{"formula": "As2Na3O14Sb3", "sg": "P21/c", "case": "Na self-interstitial (Na_i)", "xc": "r2SCAN meta-GGA", "binding energy of an extra sodium atom to the host lattice [eV]": 0.83, "V(host + one Na atom) − V(host) [Å³]": 25.1, "voltage on addition of one Na atom [V]": 0.83, "net cell magnetic moment change ΔM for one added Na atom [μB]": 0.00, "onset potential for sodium insertion [V]": 0.83}